Calculated properties

crystal, space group, method, magnetic moment [μB per formula unit]
NbReCl₆, "Fm3̄m, No. 225", DFT-r2SCAN, 0.00
BaBiO₂I, "I4mm, No. 107", r2SCAN+rVV10, 0.00